DFT results

PtAuCl4 (P-1) was studied in r2SCAN+rVV10 shifted to the HSE06 gap, where its computed blueshift of the absorption onset from the bandgap equals 0.16 eV, its photon energy hν at the 10 per micron onset of direct absorption equals 1.63 eV and its ideal solar cell efficiency η (thickness L = 0.5 μm, direct absorption) equals 27.3 %.

monoclinic Sr₅Mn₂N₆ (#15) was studied in r2SCAN shifted to the HSE06 gap, where its computed blueshift of the absorption onset from the bandgap equals 0.10 eV, its photon energy hν at the 10 per micron onset of direct absorption equals 2.28 eV, its direct optical absorption coefficient α at λ = 589 nm equals 6.1 per μm and its ideal solar cell efficiency η (thickness L = 0.5 μm, direct absorption) equals 27.7 %.

Within r2SCAN+rVV10 shifted to the HSE06 gap, monoclinic Cs₃Bi₂UTe₆ (#12) is found to have a computed blueshift of the absorption onset from the bandgap of 0.25 eV, a photon energy hν at the 10 per micron onset of direct absorption of 3.27 eV, a direct optical absorption coefficient α at λ = 589 nm of 5.6 per μm and an ideal solar cell efficiency η (thickness L = 0.5 μm, direct absorption) of 23.8 %.

rhombohedral BiAuS₂ (#166) was studied in r2SCAN shifted to the HSE06 gap + spin-orbit coupling, where its computed blueshift of the absorption onset from the bandgap equals 0.91 eV, its photon energy hν at the 10 per micron onset of direct absorption equals 2.17 eV, its direct optical absorption coefficient α at λ = 589 nm equals 6.6 per μm and its ideal solar cell efficiency η (thickness L = 0.5 μm, direct absorption) equals 10.3 %.

triclinic CuReF₆ (#2) was studied in r2SCAN shifted to the HSE06 gap, where its computed blueshift of the absorption onset from the bandgap equals 0.03 eV, its photon energy hν at the 10 per micron onset of direct absorption equals 2.28 eV, its direct optical absorption coefficient α at λ = 589 nm equals 0.00 per μm and its ideal solar cell efficiency η (thickness L = 0.5 μm, direct absorption) equals 17.1 %.

Within r2SCAN+rVV10 shifted to the HSE06 gap, orthorhombic La₄AsP₂N (#63) is found to have a computed blueshift of the absorption onset from the bandgap of 0.19 eV, a photon energy hν at the 10 per micron onset of direct absorption of 1.60 eV, a direct optical absorption coefficient α at λ = 589 nm of 27 per μm and an ideal solar cell efficiency η (thickness L = 0.5 μm, direct absorption) of 8.2 %.

orthorhombic Rb₂FeCrSe₄ (#70) was studied in r2SCAN+rVV10 shifted to the HSE06 gap, where its computed blueshift of the absorption onset from the bandgap equals 0.18 eV, its photon energy hν at the 10 per micron onset of direct absorption equals 2.57 eV and its ideal solar cell efficiency η (thickness L = 0.5 μm, direct absorption) equals 22.4 %.

Within r2SCAN+rVV10 shifted to the HSE06 gap, UHBr2 (R3m) is found to have a computed blueshift of the absorption onset from the bandgap of 0.03 eV, a photon energy hν at the 10 per micron onset of direct absorption of 2.46 eV, a direct optical absorption coefficient α at λ = 589 nm of 0.00 per μm and an ideal solar cell efficiency η (thickness L = 0.5 μm, direct absorption) of 17.2 %.